Bi3ScO6 in R-3, Cu interstitial defect
functional: r²SCAN, against HSE06's band edges
defect's donor level, below the conduction-band bottom: 0.93 eV
defect's acceptor level, above the valence-band top: 2.54 eV
defect's deepest level, from the nearer band edge: 1.31 eV

Co2Cu4Al in C2/m, -3% isotropic strain within the (001) plane
functional: PBEsol
remark: doubtful
energy relative to the unstrained cell: 14.66 meV/atom

Ag5Cu2F12 in C2/m
functional: r²SCAN
elastic constant (C11): 114 GPa
elastic constant (C12): 72.4 GPa
elastic constant (C13): 56.2 GPa
elastic constant (C22): 118 GPa
elastic constant (C23): 50.3 GPa
elastic constant (C33): 65.9 GPa

EuV2PoO8 in I-4m2
functional: r²SCAN
sizes of spin moments (with spin-orbit coupling, Eu): 6.30 μB
sizes of spin moments (with spin-orbit coupling, V): 0.08 μB
net spin moment (with spin-orbit coupling): 6.67 μB per formula unit

LiCa2C3H in P4/mbm, electrons
functional: HSE06+SOC
highest power factor over relaxation time (300 K): 9.6 ×10¹⁰ W/(m K² s)
highest power factor over relaxation time (600 K): 27 ×10¹⁰ W/(m K² s)
highest power factor over relaxation time (900 K): 50 ×10¹⁰ W/(m K² s)

Ag2SiTe3 in Cmc21
functional: r²SCAN+rVV10
formation energy: -0.1 eV/atom

Na2CuPt2O6 in C2/m
functional: r²SCAN+U
mean spins with what they induce (Cu): 1 μB

C4H10BClN2O in P-1
functional: r²SCAN+SOC
valence spin splitting: 0.00 meV
valence spin splitting coefficient α: 0.00 eV Å
conduction spin splitting: 0.00 meV
conduction spin splitting coefficient α: 0.00 eV Å

LiSeAsO in Cm
functional: PBEsol
remark: without LO-TO splitting
highest zone-center phonon: 766 cm-1

RuIrNi4Al2C in P4/mmm
functional: optPBE-vdW
density of states within about 0.4 eV of the Fermi level: 0.648 states/eV per atom

Ni0.25Co0.75TiO3 in R-3, configurationally random alloy
functional: r²SCAN+U
mean nearest neighbour distances (Ni–O): 2.09 Å
mean nearest neighbour distances (Co–O): 2.11 Å

a-O0.6Ga0.4, native O interstitial, avg. over sites
functional: HSE06
remark: this method missed its lab check; a learned potential made the glass; only 3 of 6 sites gave a value
vertical level above valence band (charge 0 to +1): 0.02 eV
vertical level below conduction band (charge 0 to +1): 3.74 eV

Ag3Br2Cl in P3m1
functional: r²SCAN+rVV10
computed band gap: 1.4 eV

CaAgBiS3 in P21/m
functional: r²SCAN shifted to the HSE06 gap+SOC
refractive index at 589 nm (perpendicular to the bc plane): 3.37
refractive index at 589 nm (along b): 3.53
refractive index at 589 nm (along c): 3.76

BaIrIn2 in Cmcm, (100) surface, ending in BaIrIn2 over BaIrIn2
functional: r²SCAN
surface energy: 0.9 J/m2

ordered Mg0.75Zn0.25O in P4/mmm, at a temperature of 300 K
functional: r²SCAN
cubic forces at classical thermal displacements percent of harmonic: 13
four phonon percent of heat carrying phonons scattering: 8
tunnelling percent of conductivity: 3

NaMnBi in P4/nmm
functional: r²SCAN+rVV10
formation energy: -0.3 eV/atom

Ti3C2 in P-3m1, cell parameters taken from Zr3C2
functional: HSE06
remark: doubtful: a control may not isolate what it is meant to, or may not be quite as described
density of states within about 0.2 eV of the Fermi level: 0.421 states/eV per atom

B19 TiAu in Pmma, +1.5% biaxial strain in the (001) plane, other dimensions held
functional: LDA
magnetic moment: 0.2 μB/atom

LaIr3Ga4 in P4/mmm
functional: r²SCAN
absorption of a small sphere in water (400 to 700 nm): 15 μm²/μm³
absorption of a small sphere in water (700 to 1350 nm): 6.4 μm²/μm³

KBiHgS3 in P21/m
functional: HSE06
computed least direct gap: 2.49 eV
computed band gap with spin-orbit coupling: 1.84 eV
computed least direct gap with spin-orbit coupling: 1.87 eV

RbNa2NiO2(100) in I4/mmm, RbNa2NiO2-terminated, with RbNa2NiO2 beneath
functional: r²SCAN
filled surface states above valence top: 0.23 eV
tensile surface stress averaged over directions: 0.8 N/m

MnFeAl2, (110)-oriented film, approximately 8 Å thick
functional: vdW-DF-C09
magnetic moment: 0.9 μB/atom

triiron silicide in Pm-3m
functional: r²SCAN
unscreened plasma energy of free electrons: 5.49 eV
lowest plasmon: 19.74 eV
plasmonic quality −ε1/ε2 at 633 nm: 0.18
sunlight absorbed by an opaque piece: 39 %
daylight through a 10 nm film: 20 %
mean interband ε2 from 800 to 2500 nm: 27

BaYCuSe3 in Cmcm
functional: Hartree-Fock+SOC
computed smallest direct gap: 7.965 eV

W in Im-3m, Sn substituting for W, 1 in 54
functional: MS0
remark: doubtful: it includes the strain energy of another functional's geometry
substitution energy: 1.2 eV

NaIn3Sb2Te2 in P-4m2, cell parameters taken from AgIn3Sb2Te2
functional: HSE06
computed band gap: 1.1 eV

Ti2AuSn in P4/mmm
functional: r²SCAN
electrons per atom (filled shells, Sn 5p): 3.2
band centre from the Fermi level (filled shells, Sn 5p): -3.74 eV

MnCo3 in I4/mmm
functional: r²SCAN
mean Bader basin volume (Mn): 10.6 Å³
mean Bader basin volume (Co): 11.8 Å³

La4YSc in Cmmm
functional: r²SCAN
bulk over shear modulus: 1.50
longitudinal sound speed: 3.14 km/s
transverse sound speed: 1.86 km/s
mean sound speed: 2.06 km/s
Debye temperature: 188 K
minimum lattice thermal conductivity: 0.36 W/(m K)

barium thiocyanate in C2/c
functional: r²SCAN
bulk modulus: 19 GPa

CaFeRuB2 in I-4m2
functional: r²SCAN
magnetisation: 0.32 T
spin polarisation at Fermi level: -70 %